Simulation summary

Formula  Symmetry  Case  Functional  Longest Ga–neighbour distance in the first coordination sphere [Å]  ⟨ε$_⊥$⟩ [%]
ordered Ga$_{0.25}$Al$_{0.75}$As  Amm2, no. 38  +1.5% [100] uniaxial strain  PBEsol  2.470  -0.377